compound, space group, functional, result
Rh4Sn3Bi, Pm, DFT-r2SCAN, unit-cell volume 153.4 Å³; number of formula units Z 1
Ba2AuO2Br, R-3m, BEEF-vdW, unit-cell volume (hexagonal axes) 510.1 Å³; number of atoms in the cell 18
CaZn3O4, Amm2, DFT-r2SCAN, unit-cell volume 219.3 Å³; number of formula units Z 2
TbInO3, P63cm, BEEF-vdW, unit-cell volume 440.7 Å³; number of atoms in the cell 30
Mg2ScBiO6, R3, HSEsol, unit-cell volume (hexagonal axes) 337.0 Å³; number of atoms in the cell 30; volume per atom 11.23 Å³
Sc5YN6, C2/m, PET-OMat-S (machine-learned potential), unit-cell volume (Z = 2) 290.1 Å³
EuTa2W2C5, R-3m, DFT-r2SCAN, "unit-cell volume (hexagonal axes, 30 atoms) 349.2 Å³"
PtTe4, C2/m, r²SCAN+rVV10, unit-cell volume 266.4 Å³; number of formula units Z 2
BaMg2S3, Cmcm, DFT-PBEsol, unit-cell volume (24 atoms) 606.2 Å³
Re3Se2Te4, P-6m2, r²SCAN+rVV10, unit-cell volume 223.9 Å³; number of atoms in the cell 9
BaSnO2Te, P4/mmm, PBE+D3(BJ), unit-cell volume (Z = 1) 111.8 Å³; volume per atom 22.35 Å³
MgGeSi2N4, I-4, DFT-PBE, unit-cell volume 186.3 Å³; number of atoms in the cell 16
InAl3AsSb3, Cm, DFT-PBEsol, unit-cell volume 458.5 Å³; number of formula units Z 2; volume per atom 28.66 Å³
AuCl, I41/amd, DFT-PBEsol, unit-cell volume (16 atoms) 394.9 Å³
Er2Ni3B6, Cmmm, DFT-PBE, unit-cell volume (Z = 2) 228.1 Å³; volume per atom 10.37 Å³
BaCu2Sn, R-3m, rev-vdW-DF2, "unit-cell volume (hexagonal axes, 12 atoms) 305.6 Å³; volume per atom 25.47 Å³"